Calculated properties

Q: What does MACE-MPA-0+D3(BJ) (machine-learned potential) give for RbAsO2 [Pbcm]?
A: The volume of the unit cell (Z = 4) is 314.2 Å³ and the volume per atom is 19.64 Å³.

Task: estimate the r2SCAN0 result for orthorhombic Sb2Se3.
Answer: unit-cell volume (Z = 4) 590.0 Å³

Q: What does r2SCAN+SOC give for HfTiPd [P4/nmm]?
A: The unit cell volume is 105.6 Å³ and the number of formula units Z is 2.

Task: estimate the MACE-MPA-0 (machine-learned potential) result for Sc2CoRu2Ir [C2/m].
Answer: cell volume V (Z = 2) 190.6 Å³ and volume per atom 15.89 Å³

Task: estimate the PBEsol result for Ru2CoNi [R-3m].
Answer: volume of the unit cell (hexagonal axes) 143.6 Å³ and number of formula units Z 3

Task: estimate the LDA result for ordered Ga0.5Al0.5Sb [R3m].
Answer: unit cell volume (hexagonal axes) 336.0 Å³ and number of atoms in the cell 12

Q: What does PBE give for KScSTe [R3m]?
A: The cell volume V (hexagonal axes, 12 atoms) is 333.7 Å³.

Q: What does r²SCAN give for LiSrSb [P4/nmm]?
A: The unit cell volume is 167.3 Å³ and the number of formula units Z is 2.

Task: estimate the r²SCAN result for NiPtS2 [I4_122].
Answer: unit cell volume (Z = 4) 275.0 Å³ and volume per atom 17.19 Å³

Task: estimate the r2SCAN+U result for Ni12FeO13 [I4/m].
Answer: cell volume V 480.0 Å³ and number of formula units Z 2

Q: What does r2SCAN+rVV10 give for RbKAuP [P21/m]?
A: The conventional cell volume is 230.2 Å³ and the number of atoms in the cell is 8.

Q: What does PBEsol give for InI [Cmcm]?
A: The unit cell volume (Z = 4) is 277.2 Å³.

Task: estimate the PET-OMat-S (machine-learned potential) result for FeCoPdCu [Pmmm].
Answer: conventional cell volume 50.50 Å³ and number of atoms in the cell 4

Task: estimate the PBEsol result for ZrNiCuAl [P6_3mc].
Answer: cell volume (Z = 2) 117.1 Å³

Task: estimate the LDA result for PtPdSi2 [Cc].
Answer: volume of the conventional unit cell (Z = 8) 465.3 Å³ and volume per atom 14.54 Å³

Task: estimate the r²SCAN result for MnNi2Be [P4/mmm].
Answer: unit-cell volume 81.92 Å³, number of formula units Z 2 and volume per atom 10.24 Å³

Q: What does PBEsol give for La2Ag2Cu [C2/m]?
A: The unit cell volume (Z = 4) is 475.1 Å³ and the volume per atom is 23.76 Å³.

Q: What does r²SCAN give for Ru3Sn2S2 [R-3m]?
A: The cell volume (hexagonal axes, 21 atoms) is 369.8 Å³.

Q: What does r2SCAN+rVV10 give for AlGeSe3 [P-31m]?
A: The unit cell volume (10 atoms) is 234.7 Å³ and the volume per atom is 23.47 Å³.

Q: What does PET-OMat-S (machine-learned potential) give for chalcopyrite CdGeAs2 [I-42d]?
A: The cell volume V is 422.7 Å³, the number of atoms in the cell is 16 and the volume per atom is 26.42 Å³.

Task: estimate the r²SCAN result for Nb3TaTi4 [P4/mmm].
Answer: unit cell volume 138.7 Å³ and number of formula units Z 1

Task: estimate the PBE result for LaCr2P2 [Pmmn].
Answer: cell volume V 177.5 Å³ and number of formula units Z 2

Task: estimate the HSE06 result for CuGeO3 [Pmma].
Answer: conventional cell volume (10 atoms) 131.8 Å³ and volume per atom 13.18 Å³

Task: estimate the HSE06 result for HfNb [Fd-3m].
Answer: unit cell volume 321.0 Å³ and number of formula units Z 8

Q: What does PBEsol give for ordered GeHf0.5Zr0.5O3 [P4/mmm]?
A: The unit-cell volume (10 atoms) is 135.0 Å³.

Task: estimate the r2SCAN+rVV10 result for WNi4 [I4/m].
Answer: volume of the conventional unit cell 112.5 Å³ and number of formula units Z 2

Q: What does r²SCAN give for Rh2NbAl [P4/mmm]?
A: The unit cell volume is 57.72 Å³, the number of formula units Z is 1 and the volume per atom is 14.43 Å³.

Q: What does PBEsol give for ordered Ba0.5Ca0.5CdSi [Pmm2]?
A: The unit-cell volume is 158.8 Å³ and the number of atoms in the cell is 6.

Q: What does MACE-MPA-0 (machine-learned potential) give for Sr2CPNIBr [Pm]?
A: The conventional cell volume is 407.8 Å³ and the number of atoms in the cell is 14.

Q: What does r²SCAN give for AcPdGe [P-6m2]?
A: The cell volume V (3 atoms) is 74.82 Å³ and the volume per atom is 24.94 Å³.

Task: estimate the PBEsol result for CdHgZnTe3 [Cm].
Answer: cell volume (Z = 2) 384.2 Å³ and volume per atom 32.01 Å³

Q: What does PBEsol give for MgRu2Al2 [I4/mmm]?
A: The volume of the conventional unit cell is 143.2 Å³ and the number of formula units Z is 2.